First-principles data

r²SCAN gives Pd5Al2Si (Pbam) a cell volume V of 227.2 Å³, a number of atoms in the cell of 16 and a volume per atom of 14.20 Å³.

r²SCAN predicts that Li4P (P-6m2) has a cell volume V of 83.15 Å³, a number of formula units Z of 1 and a volume per atom of 16.63 Å³.

r2SCAN+SOC gives MgHg2Be2S5 (Imm2) a cell volume V (Z = 2) of 402.6 Å³.

LDA gives WC (Fm-3m) a cell volume V (8 atoms) of 81.32 Å³.

MACE-MPA-0 (machine-learned potential) predicts that AgAu (R-3m) has a cell volume V (hexagonal axes, Z = 3) of 107.7 Å³.

PET-OMat-S (machine-learned potential) gives ScAu2Cd (Fm-3m) a cell volume V (Z = 4) of 309.4 Å³.

AM05 gives SmAlO3 (Pnma) a cell volume V (Z = 4) of 208.6 Å³ and a volume per atom of 10.43 Å³.

r2SCAN+rVV10 gives BaLa2Fe2O7 (I4/mmm) a cell volume V (Z = 2) of 317.5 Å³.

SevenNet-l3i5 (machine-learned potential) predicts that Sr2RuO2S2 (Imm2) has a cell volume V of 258.4 Å³ and a number of atoms in the cell of 14.

HSE06 predicts that cubic BaF2 has a cell volume V (Z = 4) of 239.2 Å³.

HSE06+D3 predicts that La3Ga5O12 (Ia-3d) has a cell volume V (160 atoms) of 1979 Å³.

rVV10 gives ZnGeO3 (Pmma) a cell volume V of 122.3 Å³, a number of formula units Z of 2 and a volume per atom of 12.23 Å³.

GFN1-xTB (tight binding) gives SnGe (I-4m2) a cell volume V (12 atoms) of 342.6 Å³ and a volume per atom of 28.55 Å³.

r²SCAN predicts that Y2O2Se (P-3m1) has a cell volume V of 86.55 Å³, a number of atoms in the cell of 5 and a volume per atom of 17.31 Å³.

r2SCAN+rVV10 gives BaBeAlI7 (P1) a cell volume V (Z = 2) of 834.8 Å³.

BEEF-vdW gives Mo2PtCu (Pmm2) a cell volume V (Z = 1) of 59.54 Å³.

EAM (force field) gives L1₂-ordered AgPt3 a cell volume V of 60.25 Å³, a number of formula units Z of 1 and a volume per atom of 15.06 Å³.

r2SCAN+rVV10 gives AgZn2GaSe4 (I-42m) a cell volume V (16 atoms) of 374.7 Å³.

PBEsol gives vacancy-ordered double perovskite Cs2TiCl6 a cell volume V of 1054 Å³, a number of atoms in the cell of 36 and a volume per atom of 29.28 Å³.

PBEsol predicts that CuGaS2 (Fdd2) (remark: doubtful: it relaxed to a cell whose proportions differ from the given one's by over 8%) has a cell volume V of 595.0 Å³ and a number of atoms in the cell of 32.

r²SCAN gives Cu2STe (P-4m2) a cell volume V of 82.60 Å³, a number of formula units Z of 1 and a volume per atom of 20.65 Å³.

SevenNet-l3i5 (machine-learned potential) predicts that GaAlNP (P3m1) has a cell volume V of 123.8 Å³, a number of formula units Z of 2 and a volume per atom of 15.47 Å³.

r²SCAN predicts that ZrTi2N3 (I4/mmm) has a cell volume V (Z = 2) of 126.3 Å³.

PET-OMat-S (machine-learned potential) gives Ba2ZrMnO6 (Fm-3m) (remark: not the ground state) a cell volume V of 545.1 Å³, a number of formula units Z of 4 and a volume per atom of 13.63 Å³.